An In_i center in In6MoO12 (R-3) was studied in r2SCAN with HSE06 band edges (remark: further charges may be stable), where its unpaired electrons (charge +3) equals 0.00 and its unpaired electrons (charge +2) equals 1. Within r2SCAN shifted to the HSE06 gap, BaSn(SO4)2 (P-3) is found to have a refractive index at 589 nm (across c) of 1.75 and a refractive index at 589 nm (along c) of 1.79. Within BEEF-vdW, In8Ge3 (C2/m) (+3.6% biaxial strain in the (001) plane, other dimensions held) (remark: doubtful) is found to have a density of states within about 0.4 eV of the Fermi level of 0.483 states/eV per atom. Within rVV10, Hf6Co4Si3Ge3 (Amm2) is found to have a density of states within about 0.4 eV of the Fermi level of 0.732 states/eV per atom. Within r2SCAN, LiZnAlS3 (Cc) is found to have a magnetic moment of 0.00 μB/atom. C3HClTe3 (P2_1/c) (at 2 GPa) was studied in DSH, where its computed band gap equals 1.48 eV. Within r2SCAN+rVV10, SrBi2O4 (P2_1/m) is found to have a computed band gap of 2.02 eV. Within r2SCAN, ordered BaPd3Sb0.5P0.5 (R-3m) is found to have a unscreened plasma energy of free electrons of 2.78 eV, a least unscreened plasma energy over polarisations of 2.27 eV, a lowest plasmon of 9.77 eV, a sunlight absorbed by an opaque piece of 52 %, a daylight through a 10 nm film of 30 % and a width of hyperbolic range of 0.00 eV. Within r2SCAN+rVV10, BaPtAuBiSb (P2_1/m) is found to have a plasma frequency of 3.97 eV, a rms Fermi velocity of 6.91 ×10⁵ m/s, a resistivity times mean free path of 22.8 ×10⁻¹⁶ Ω m², a lowest plasma frequency of 3.05 eV, a highest plasma frequency of 4.37 eV and a resistivity times mean free path along best axis of 19.1 ×10⁻¹⁶ Ω m². Rh3Te4 (C2/m) was studied in r2SCAN, where its states at Fermi level with spin-orbit coupling equals 0.42 per eV per atom. ZrFe4Sn (F-43m) was studied in r2SCAN, where its magnetisation equals 1.26 T and its spin polarisation at Fermi level equals -39 %. Within r2SCAN, Cs4ZnGe2O7 (P-1) is found to have a hole mass (at 5° from [011]) of 3.7 m_e and a hole mass (at 6° from the normal to the bc plane) of 32 m_e.